Simulation summary

Crystal; Space group; Theory; EFG V_zz (Nb) [×10²¹ V/m²]; (V_xx − V_yy)/V_zz at the Nb site; abs(C_Q) for Nb [MHz]; Highest nuclear quadrupole resonance frequency of niobium [MHz]; EFG V_zz (Pd) [×10²¹ V/m²]; EFG V_zz (Pt) [×10²¹ V/m²]
Nb6PdPt; Pm-3; r²SCAN; 8.63; 0.17; 66.8; 11.1; 0.00; 0.00